First-principles data

We ran HSE on trigonal InAg2PdCo [No. 156] and found that its calculated E_g is 0.00 eV.

We ran r²SCAN on BaAgIn4 [Cmcm] and found that its calculated E_g is 0.00 eV.

We ran r²SCAN on orthorhombic CdKP3 [No. 19] and found that its calculated E_g is 1.37 eV.

We ran HSE on Ra2YPO6 [Fm-3m] and found that its calculated E_g is 6.18 eV.

When trigonal Ga2AsTe [No. 164] is calculated with HSE, the calculated E_g is 0.91 eV.

We ran HSE on cubic Mn5Se8 [No. 216] and found that its calculated E_g is 0.00 eV.

We ran HSE on trigonal MnSmCsBr6 [No. 149] (remark: 4f levels left out) and found that its calculated E_g is 4.70 eV.

We ran r2SCAN+SOC on a rhombohedral AgAuMgSr(11-20) slab [No. 160] (7.0 Å thick film) and found that its calculated E_g is 0.00 eV.

When tetragonal FeHgC4N4S4 [No. 82] is calculated with HSE, the calculated E_g is 2.35 eV.

We ran HSE on Ba2Pt(OH)8 [Pbca] and found that its calculated E_g is 4.40 eV.

We ran HSE on Mg31NiO32 [Pm-3m] and found that its calculated E_g is 5.72 eV.

We ran HSE on tetragonal SnGaAg [No. 129] and found that its calculated E_g is 0.00 eV.

When tetragonal La4SbSe3 [No. 139] is calculated with r2SCAN+rVV10, the calculated E_g is 0.00 eV.

We ran HSE on rhombohedral NbHTeS [No. 160] and found that its calculated E_g is 1.64 eV.

When O3-sodium cobalt oxide is calculated with HSE, the calculated E_g is 4.09 eV.

We ran r2SCANh on monoclinic TiHf7Zn16O32 [No. 12] and found that its calculated E_g is 4.16 eV.

When trigonal Sn4VS10 [No. 164] is calculated with HSE (remark: doubtful), the calculated E_g is 0.44 eV.

When tetragonal W2VCsN6 [No. 88] is calculated with HSE, the calculated E_g is 2.35 eV.

We ran r²SCAN on rhombohedral IrCo6 [No. 166] and found that its calculated E_g is 0.00 eV.

We ran SCAN0 on rhombohedral COTe [No. 160] (+2% axial strain along [11-20] at fixed cross-section) and found that its calculated E_g is 4.88 eV.

When tetragonal RhLaAsN [No. 129] is calculated with HSE, the calculated E_g is 0.00 eV.

When tetragonal Fe2ScB2C [No. 139] is calculated with r²SCAN, the calculated E_g is 0.00 eV.

Measurements on unstrained SiC (hexagonal, P63mc) find a band gap of 2.86 eV (single crystal). We ran GW (G₀W₀@r2SCAN) on tetragonal SiC (carborundum) [No. 136] (-1% strain applied along the [100] axis) and found that its calculated E_g is 3.12 eV.

When monoclinic PbHgAg2S2Te2 [No. 5] (+2% strain applied along the [010] axis) is calculated with r²SCAN, the calculated E_g is 0.00 eV.

When Mg3Rh2Au [P4/mmm] is calculated with r²SCAN, the calculated E_g is 0.00 eV.

We ran r2SCAN+rVV10 on triclinic CrB6H16 [No. 2] and found that its calculated E_g is 1.28 eV.

We ran HSE on tetragonal Bi2Pd4Hf3Sb2 [No. 121] and found that its calculated E_g is 0.45 eV.

When tetragonal Ni2LuSi2 [No. 139] is calculated with HSE, the calculated E_g is 0.00 eV.

We ran HSE on monoclinic ZrHgS2 [No. 10] and found that its calculated E_g is 0.00 eV.

We ran HSE on monoclinic CeCsP2S6 [No. 14] and found that its calculated E_g is 3.86 eV.

We ran HSE on CoPd3 [P4/mmm] and found that its calculated E_g is 0.00 eV.

We ran DD-RSH-CAM with spin-orbit coupling on hexagonal InCa3N3 [No. 176] and found that its calculated E_g is 1.68 eV.